{"formula": "Hf3Ru4Sn", "sg": "Pmmm", "xc": "DFT (r2SCAN)", "states at the Fermi level per eV per atom of its element (Hf 5d)": 0.059, "states at the Fermi level per eV per atom of its element (Ru 4d)": 0.049, "states at the Fermi level per eV per atom of its element (Sn 5s)": 0.005, "states at the Fermi level per eV per atom of its element (Sn 5p)": 0.032}